Calculated properties

- Cs3OCl (space group Pnma, orthorhombic): r2SCAN+rVV10 unit cell volume (20 atoms) 665.0 Å³
- AuCuSn3 (space group P-1, triclinic): DFT (PBEsol) cell volume 211.0 Å³, number of atoms in the cell 10, volume per atom 21.10 Å³
- CaZnOSe (space group P6_3mc, hexagonal): PBEsol+D3 cell volume 145.2 Å³, number of atoms in the cell 8, volume per atom 18.15 Å³
- magnesium telluride (space group Pnnm, orthorhombic): r2SCAN+rVV10 unit cell volume 270.1 Å³, number of formula units Z 4
- WSiC2 (space group P6_3mc, hexagonal): DFT (PBE) volume of the unit cell 94.30 Å³, number of atoms in the cell 8
- Sr4In3Ge (space group Amm2, orthorhombic): DFT (r2SCAN) conventional cell volume 549.3 Å³, number of formula units Z 2
- Bi8HgGe7Se20 (space group P3m1): r2SCAN+rVV10 unit cell volume (36 atoms) 934.6 Å³
- zinc telluride: r2SCAN+D4 volume of the conventional unit cell (8 atoms) 225.6 Å³
- PbLu2Se4 (space group Pnma, orthorhombic): DFT (r2SCAN) cell volume V (28 atoms) 749.0 Å³
- KNaLuF5 (space group C2/m, monoclinic): r2SCAN+rVV10 unit-cell volume 473.6 Å³, number of formula units Z 4
- In4AlPSb4 (space group I-4m2, tetragonal): DFT (r2SCAN) unit-cell volume 639.1 Å³, number of atoms in the cell 20
- MnFeSi2 (space group P2_1, monoclinic): OFR2 volume of the conventional unit cell 87.52 Å³, number of formula units Z 2, volume per atom 10.94 Å³
- Pt2AuAg8 (space group C2/m): PET-OMAD-S (machine-learned potential) unit cell volume 357.7 Å³, number of atoms in the cell 22
- Ir2Te5 (space group Pnnm, orthorhombic): r2SCAN+rVV10 conventional cell volume 695.0 Å³, number of atoms in the cell 28
- InGaAlN3 (space group P2_1, monoclinic): DFT (r2SCAN) cell volume V 147.1 Å³, number of formula units Z 2
- BaPdO3 (space group C2/m, monoclinic): DFT (r2SCAN) conventional cell volume 298.8 Å³, number of formula units Z 4, volume per atom 14.94 Å³